First-principles data

Calculations on K4Fe3Cl12 [I4/mmm, #139] with r²SCAN+U+rVV10 yield a magnetic moment per atom of 0.00 μ_B/atom.